First-principles data

Crystal, Symmetry, Theory, Result
Zr2HfMg, "R3m, no. 160", r²SCAN, states at the Fermi level per eV per atom of its element (Hf 5d) 0.86; states at the Fermi level per eV per atom of its element (Zr 4d) 1.37
AlCo8Ta3, "P3m1, no. 156", r²SCAN, states at the Fermi level per eV per atom of its element (Ta 5d) 0.93; states at the Fermi level per eV per atom of its element (Co 3d) 1.11; states at the Fermi level per eV per atom of its element (Al 3p) 0.22
Ta4ScS8, "P6_3/mmc, no. 194", r²SCAN, states at the Fermi level per eV per atom of its element (Sc 3d) 0.21; states at the Fermi level per eV per atom of its element (Ta 5d) 0.80; states at the Fermi level per eV per atom of its element (S 3p) 0.091
Ga2AuCu4, "Immm, no. 71", r²SCAN, states at the Fermi level per eV per atom of its element (Cu 3d) 0.11; states at the Fermi level per eV per atom of its element (Au 5d) 0.091; states at the Fermi level per eV per atom of its element (Ga 4s) 0.094; states at the Fermi level per eV per atom of its element (Ga 4p) 0.40
CuRuLa2, "Amm2, no. 38", r²SCAN, states at the Fermi level per eV per atom of its element (La 5d) 0.71; states at the Fermi level per eV per atom of its element (La 4f) 0.075; states at the Fermi level per eV per atom of its element (Ru 4d) 0.47; states at the Fermi level per eV per atom of its element (Cu 3d) 0.057
InZn5La6, "Cmmm, no. 65", r²SCAN, states at the Fermi level per eV per atom of its element (La 5d) 1.56; states at the Fermi level per eV per atom of its element (La 4f) 0.15; states at the Fermi level per eV per atom of its element (Zn 3d) 0.020; states at the Fermi level per eV per atom of its element (In 5s) 0.047; states at the Fermi level per eV per atom of its element (In 5p) 0.83
GaPd3Mg4, "P4/mmm, no. 123", r²SCAN, states at the Fermi level per eV per atom of its element (Pd 4d) 0.16; states at the Fermi level per eV per atom of its element (Ga 4s) 0.11; states at the Fermi level per eV per atom of its element (Ga 4p) 0.43
Ti13Si3, "Pmm2, no. 25", r²SCAN, states at the Fermi level per eV per atom of its element (Ti 3d) 0.72; states at the Fermi level per eV per atom of its element (Si 3p) 0.13
Bi2InZr6, "P-62m, no. 189", r²SCAN, states at the Fermi level per eV per atom of its element (Zr 4d) 0.45; states at the Fermi level per eV per atom of its element (In 5s) 0.008; states at the Fermi level per eV per atom of its element (In 5p) 0.064; states at the Fermi level per eV per atom of its element (Bi 6s) 0.002; states at the Fermi level per eV per atom of its element (Bi 6p) 0.074
Y3AsTe2, "Immm, no. 71", r²SCAN+rVV10, states at the Fermi level per eV per atom of its element (Y 4d) 0.70; states at the Fermi level per eV per atom of its element (As 4s) 0.004; states at the Fermi level per eV per atom of its element (As 4p) 0.057; states at the Fermi level per eV per atom of its element (Te 5s) 0.006; states at the Fermi level per eV per atom of its element (Te 5p) 0.071
Y8Sn3BiTe4, R-3m, r²SCAN+rVV10, states at the Fermi level per eV per atom of its element (Te 5p) 0.045
Ga2V3TaC2, "P3m1, no. 156", r²SCAN, states at the Fermi level per eV per atom of its element (Ta 5d) 0.48; states at the Fermi level per eV per atom of its element (V 3d) 1.06; states at the Fermi level per eV per atom of its element (Ga 4s) 0.004; states at the Fermi level per eV per atom of its element (Ga 4p) 0.15; states at the Fermi level per eV per atom of its element (C 2p) 0.053
Ba2Pt, R-3m, r²SCAN+rVV10, states at the Fermi level per eV per atom of its element (Ba 5d) 0.43; states at the Fermi level per eV per atom of its element (Pt 5d) 0.027
TlNa6Br8, "Fm-3m, no. 225", r²SCAN+rVV10, states at the Fermi level per eV per atom of its element (Tl 6s) 0.58; states at the Fermi level per eV per atom of its element (Tl 6p) 0.001; states at the Fermi level per eV per atom of its element (Br 4p) 0.13
Mg3Sc2La, "P4/mmm, no. 123", r²SCAN, states at the Fermi level per eV per atom of its element (La 5d) 1.58; states at the Fermi level per eV per atom of its element (La 4f) 0.13; states at the Fermi level per eV per atom of its element (Sc 3d) 1.13
Al3Zr4, "P6/mmm, no. 191", r²SCAN, states at the Fermi level per eV per atom of its element (Zr 4d) 0.64; states at the Fermi level per eV per atom of its element (Al 3p) 0.14